DFT results

orthorhombic samarium chromium oxide (SmCrO3) [Pnma] was studied in derived from the RPA on the spins' coupling (on r2SCAN+U's orbitals), where its RPA energy of the ferromagnetic state relative to the most stable antiparallel order equals 41 meV per magnetic atom.

monoclinic Ti6GeSb [C2/m] (2 + 2 superlattice) was studied in r2SCAN, where its reflectance (589 nm) equals 53.80 %, its 589 nm refractive index equals 3.046, its 589 nm extinction coefficient equals 3.163, its 193 nm refractive index equals 1.717 and its 193 nm extinction coefficient equals 2.409.

Within r2SCAN+U, triclinic Cu2Fe3Sb(PO4)6 [P1] is found to have an energy above hull (E_hull) of 43 meV per atom, a ρ of 3.75 g/cm^3 and a formation enthalpy with spin-orbit coupling of -2.038 eV per atom.

Within r2SCAN, hexagonal V4AlC2P [P-6m2] is found to have a 3d-projected electron count per V site in the occupied bands of 3.9, a normalized first moment of the occupied V 3d projected density of states about E_F of -2.91 eV, a 3p-projected electron count per Al site in the occupied bands of 2.3, a normalized first moment of the occupied Al 3p projected density of states about E_F of -3.37 eV, a 2p-projected electron count per C site in the occupied bands of 3.3 and a normalized first moment of the occupied C 2p projected density of states about E_F of -4.68 eV.

Within r2SCAN+U, triclinic CuFe2Ti3(PO4)6 [P1] is found to have a site-projected magnetic moment of Cu of -0.76 μB.

trigonal Au3AgIn2 intermetallic [P3m1] was studied in PBEsol, where its formation energy equals 0.0 eV per atom.

Within r2SCAN, triclinic ZnInGaTe3S [P1] is found to have a non-SOC r2SCAN band gap of 1.50 eV.

Within r2SCAN+SOC, holes in L12 ScAl3 (remark: The undoped crystal's own electrons and holes change the coefficient by 10 μV/K or more up to 10²¹ per cm³ at 300 K, up to 10²¹ at 600 K and up to 10²¹ at 900 K, and the second set's often at heavier doping and lower temperature too. Those values hang on the overlap, and on giving electrons and holes the same relaxation time. r2SCAN can close a real gap. HSE06 gives these bands no gap) is found to have a Seebeck coefficient S at T = 900 K and doping concentration 1e+18 cm⁻³ of 2 μV/K, a Seebeck coefficient S at T = 900 K and doping concentration 1e+19 cm⁻³ of 2 μV/K, a Seebeck coefficient S at T = 900 K and doping concentration 1e+20 cm⁻³ of 2 μV/K and a Seebeck coefficient S at T = 900 K and doping concentration 1e+21 cm⁻³ of 2 μV/K.

Within PBEsol, orthorhombic VRuPdAu intermetallic [Pmmm] is found to have a ν_VRH of 0.295, a polycrystalline longitudinal sound velocity of 5.407 km s⁻¹, a polycrystalline shear wave velocity of 2.914 km s⁻¹ and a θ_D from the mean sound velocity of 398.9 K.

orthorhombic YPt6Cu6 intermetallic [Immm] was studied in r2SCAN, where its real part of the dielectric constant at a wavelength of 633 nm equals -6.7 and its imaginary dielectric function ε_2(633 nm) equals 23.

Within r2SCAN, the (1 3 0) facet of orthorhombic iridium germanide (Ir3Ge2) [Cmcm] (remark: on (130), with the saddle 0.05 eV below the gas) is found to have a dissociative adsorption barrier of gas-phase H2O (r2SCAN) of 0.00 eV.

Within r2SCAN, MgRh2RuO6 [R3] is found to have an energy above hull (E_hull) of 40 meV per atom, a cohesion energy of 4.96 eV per atom and a ρ of 6.76 g/cm^3.

Within r2SCAN+U+rVV10, monoclinic copper manganese chloride (Cu2MnCl5) [Cm] is found to have an average partial charge on copper by Bader partitioning of 0.87 e, an average partial charge on manganese by Bader partitioning of 1.42 e and an average partial charge on chlorine by Bader partitioning of -0.63 e.

Within r2SCAN, VCo5Ir6 [Immm] is found to have a mean atoms-in-molecules (AIM) basin volume for V of 8.3 Å3, a mean atoms-in-molecules (AIM) basin volume for Co of 9.7 Å3 and a mean atoms-in-molecules (AIM) basin volume for Ir of 16.1 Å3.

Within r2SCAN+rVV10, triclinic C14H12Co3N2O12 [P-1] (at 300 K) is found to have a phonon frequency at which cumulative κ_lat reaches 50% of the total of 55 cm^-1 and a phonon frequency at which cumulative κ_lat reaches 90% of the total of 116 cm^-1.

Within r2SCAN+U, the rosiaite-type MnSb2O6 (10-11) surface (terminated by O over O and Sb) is found to have a surface relaxation Δz of the outer O atoms (relative to the slab center, outward positive) of -0.02 angstrom.